DFT results

Formula & Space group & Functional & Result \\
\hline
Y6Pd2Li3Ag & I4mm & MACE-MPA-0 (machine-learned potential) & G$_{Hill}$ 23.34 GPa; aggregate Young's modulus Y (VRH) 59.78 GPa; maximum zone-centre vibrational frequency of the computational cell 296.4 cm-1; mixing energy relative to Y$_{3}$PdAg$_{2}$ and Y$_{3}$PdLi$_{2}$ in the P4/mmm structure -6.549 meV atom⁻¹; polycrystalline Poisson's ratio ν (Hill average) 0.281; polycrystalline longitudinal sound velocity 3.887 km s⁻¹ \\
RhRuZr$_{2}$ & P4/mmm & DFT (r2SCAN) & reflectance at a wavelength of 450 nm 43 %; reflectance at a wavelength of 550 nm 44 %; reflectance at a wavelength of 633 nm 51 %; reflectance at a wavelength of 650 nm 52 % \\